First-principles data

| compound | space group | system | theory | electronic specific heat coefficient Cel/T [mJ/(mol K²)] |
|---|---|---|---|---|
| Mn4ScP2 (001) | P42/mnm, no. 136 | 9.1 Å thick film | PBEsol+DMFT | 23.793 |
| CoTa4Si | I422, no. 97 | - | PBEsol+DMFT | 15.876 |
| CoLi3C4 | Immm, no. 71 | - | PBEsol+DMFT | 6.592 |
| Sn2Fe3 | R-3m, no. 166 | uniaxial strain ∥ [0001]: +3%, transverse dimensions constant | PBEsol+DMFT | 131.50 |